* orthorhombic Fr2CrS2 (francium chromium sulfide) in Ibam: r2SCAN+rVV10 shifted to the HSE06 gap calculated onset–gap separation (E_onset − E_gap) 0.11 eV, direct optical absorption onset E_onset at 10 μm⁻¹ 4.17 eV, direct-transition absorption coefficient α(589 nm) 0.00 per μm, ideal PCE at 0.5 μm absorber thickness (direct transitions only) 13.1 %
* monoclinic K3VCl7 (potassium vanadium chloride) in Cm: r2SCAN+U+rVV10 shifted to the HSE06 gap calculated onset–gap separation (E_onset − E_gap) 0.07 eV, direct optical absorption onset E_onset at 10 μm⁻¹ 2.38 eV, direct-transition absorption coefficient α(589 nm) 0.00 per μm, ideal PCE at 0.5 μm absorber thickness (direct transitions only) 17.3 %
* trigonal Eu2TeI2 in P-3m1: r2SCAN+rVV10 shifted to the HSE06 gap calculated onset–gap separation (E_onset − E_gap) 0.28 eV, direct optical absorption onset E_onset at 10 μm⁻¹ 2.21 eV, direct-transition absorption coefficient α(589 nm) 0.00 per μm, ideal PCE at 0.5 μm absorber thickness (direct transitions only) 16.5 %
* trigonal TaTiSbO6 in P-31c: r2SCAN shifted to the HSE06 gap calculated onset–gap separation (E_onset − E_gap) 0.39 eV, direct optical absorption onset E_onset at 10 μm⁻¹ 3.18 eV, direct-transition absorption coefficient α(589 nm) 0.00 per μm, ideal PCE at 0.5 μm absorber thickness (direct transitions only) 12.8 %
* orthorhombic Na3P11 (sodium phosphide) in Pbcn: r2SCAN shifted to the HSE06 gap calculated onset–gap separation (E_onset − E_gap) 0.16 eV, direct optical absorption onset E_onset at 10 μm⁻¹ 3.16 eV, direct-transition absorption coefficient α(589 nm) 0.00 per μm, ideal PCE at 0.5 μm absorber thickness (direct transitions only) 7.8 %
* LiOsWO6 in P42nm: r2SCAN shifted to the HSE06 gap calculated onset–gap separation (E_onset − E_gap) 0.20 eV, direct optical absorption onset E_onset at 10 μm⁻¹ 2.13 eV, direct-transition absorption coefficient α(589 nm) 6.7 per μm, ideal PCE at 0.5 μm absorber thickness (direct transitions only) 18.8 %
* Ba4Fe2WMoO12 in C2: r2SCAN+U shifted to the HSE06 gap calculated onset–gap separation (E_onset − E_gap) 0.19 eV, direct optical absorption onset E_onset at 10 μm⁻¹ 1.92 eV, direct-transition absorption coefficient α(589 nm) 15 per μm, ideal PCE at 0.5 μm absorber thickness (direct transitions only) 18.6 %
* triclinic C28H26N4O10S2 in P-1: r2SCAN+rVV10 shifted to the HSE06 gap calculated onset–gap separation (E_onset − E_gap) 0.00 eV, direct optical absorption onset E_onset at 10 μm⁻¹ 2.64 eV, direct-transition absorption coefficient α(589 nm) 0.00 per μm, ideal PCE at 0.5 μm absorber thickness (direct transitions only) 10.0 %
* Li3MnRhO6 in C2: r2SCAN+U shifted to the HSE06 gap calculated onset–gap separation (E_onset − E_gap) 0.01 eV, direct optical absorption onset E_onset at 10 μm⁻¹ 1.53 eV, direct-transition absorption coefficient α(589 nm) 7.2 per μm, ideal PCE at 0.5 μm absorber thickness (direct transitions only) 30.1 %
* tetragonal Na2TlInSe4 (sodium thallium indium selenide) in I-4: r2SCAN+rVV10 shifted to the HSE06 gap calculated onset–gap separation (E_onset − E_gap) 0.09 eV, direct optical absorption onset E_onset at 10 μm⁻¹ 2.72 eV, direct-transition absorption coefficient α(589 nm) 1.8 per μm, ideal PCE at 0.5 μm absorber thickness (direct transitions only) 22.4 %
* orthorhombic dipotassium triselenide (K2Se3) in Cmc21: r2SCAN+rVV10 shifted to the HSE06 gap calculated onset–gap separation (E_onset − E_gap) 0.13 eV, direct optical absorption onset E_onset at 10 μm⁻¹ 1.97 eV, direct-transition absorption coefficient α(589 nm) 14 per μm, ideal PCE at 0.5 μm absorber thickness (direct transitions only) 26.7 %
* rhombohedral Pb3As2Te6 in R-3m: r2SCAN+rVV10 shifted to the HSE06 gap calculated onset–gap separation (E_onset − E_gap) 0.04 eV, direct optical absorption onset E_onset at 10 μm⁻¹ 1.02 eV, direct-transition absorption coefficient α(589 nm) 150 per μm, ideal PCE at 0.5 μm absorber thickness (direct transitions only) 17.8 %
* tetragonal Zn2AsAt in I-42d: r2SCAN shifted to the HSE06 gap+SOC calculated onset–gap separation (E_onset − E_gap) 0.14 eV, direct optical absorption onset E_onset at 10 μm⁻¹ 2.79 eV, direct-transition absorption coefficient α(589 nm) 5.0 per μm, ideal PCE at 0.5 μm absorber thickness (direct transitions only) 28.9 %
* tetragonal SrCaMnO4 (strontium calcium manganese oxide) in I4mm: r2SCAN+U shifted to the HSE06 gap calculated onset–gap separation (E_onset − E_gap) 0.22 eV, direct optical absorption onset E_onset at 10 μm⁻¹ 3.40 eV, direct-transition absorption coefficient α(589 nm) 0.00 per μm, ideal PCE at 0.5 μm absorber thickness (direct transitions only) 8.5 %
* orthorhombic Na2ZnGaF8 (sodium zinc gallium fluoride) in Cmmm: r2SCAN shifted to the HSE06 gap calculated onset–gap separation (E_onset − E_gap) 0.01 eV, direct optical absorption onset E_onset at 10 μm⁻¹ 1.82 eV, direct-transition absorption coefficient α(589 nm) 5.0 per μm, ideal PCE at 0.5 μm absorber thickness (direct transitions only) 28.2 %
* monoclinic Rb2BaHg2S4 (rubidium barium mercury sulfide) in C2/m: r2SCAN+rVV10 shifted to the HSE06 gap calculated onset–gap separation (E_onset − E_gap) 0.05 eV, direct optical absorption onset E_onset at 10 μm⁻¹ 3.02 eV, direct-transition absorption coefficient α(589 nm) 0.35 per μm, ideal PCE at 0.5 μm absorber thickness (direct transitions only) 19.1 %
* tetragonal KRaBiO4 (potassium radium bismuth oxide) in I4mm: r2SCAN shifted to the HSE06 gap calculated onset–gap separation (E_onset − E_gap) 0.43 eV, direct optical absorption onset E_onset at 10 μm⁻¹ 2.99 eV, direct-transition absorption coefficient α(589 nm) 0.00 per μm, ideal PCE at 0.5 μm absorber thickness (direct transitions only) 6.5 %
* monoclinic La2TiVO6 (lanthanum titanium vanadium oxide) in P21/c: r2SCAN+U shifted to the HSE06 gap calculated onset–gap separation (E_onset − E_gap) 0.17 eV, direct optical absorption onset E_onset at 10 μm⁻¹ 2.02 eV, direct-transition absorption coefficient α(589 nm) 22 per μm, ideal PCE at 0.5 μm absorber thickness (direct transitions only) 20.1 %
* monoclinic Ni2Ca3Si4O14 in C2/c: r2SCAN+U shifted to the HSE06 gap calculated onset–gap separation (E_onset − E_gap) 0.20 eV, direct optical absorption onset E_onset at 10 μm⁻¹ 3.80 eV, direct-transition absorption coefficient α(589 nm) 0.00 per μm, ideal PCE at 0.5 μm absorber thickness (direct transitions only) 5.8 %
* monoclinic Y2MnPdO6 (yttrium manganese palladium oxide) in P21/c: r2SCAN+U shifted to the HSE06 gap calculated onset–gap separation (E_onset − E_gap) 0.26 eV, direct optical absorption onset E_onset at 10 μm⁻¹ 2.11 eV, direct-transition absorption coefficient α(589 nm) 9.7 per μm, ideal PCE at 0.5 μm absorber thickness (direct transitions only) 19.1 %
* monoclinic diindium trisulfide (In2S3) in P21/m: r2SCAN shifted to the HSE06 gap calculated onset–gap separation (E_onset − E_gap) 0.26 eV, direct optical absorption onset E_onset at 10 μm⁻¹ 3.38 eV, direct-transition absorption coefficient α(589 nm) 0.00 per μm, ideal PCE at 0.5 μm absorber thickness (direct transitions only) 10.4 %
* triclinic Mg4MnN4 (magnesium manganese nitride) in P-1: r2SCAN shifted to the HSE06 gap calculated onset–gap separation (E_onset − E_gap) 0.03 eV, direct optical absorption onset E_onset at 10 μm⁻¹ 1.63 eV, direct-transition absorption coefficient α(589 nm) 12 per μm, ideal PCE at 0.5 μm absorber thickness (direct transitions only) 30.8 %
* triclinic Y12Ge5S28 in P1: r2SCAN shifted to the HSE06 gap calculated onset–gap separation (E_onset − E_gap) 0.18 eV, direct optical absorption onset E_onset at 10 μm⁻¹ 3.71 eV, direct-transition absorption coefficient α(589 nm) 0.75 per μm, ideal PCE at 0.5 μm absorber thickness (direct transitions only) 17.2 %
* rhombohedral Tl2BaTe2 (thallium barium telluride) in R-3m: r2SCAN shifted to the HSE06 gap+SOC calculated onset–gap separation (E_onset − E_gap) 0.14 eV, direct optical absorption onset E_onset at 10 μm⁻¹ 2.22 eV, direct-transition absorption coefficient α(589 nm) 7.2 per μm, ideal PCE at 0.5 μm absorber thickness (direct transitions only) 27.1 %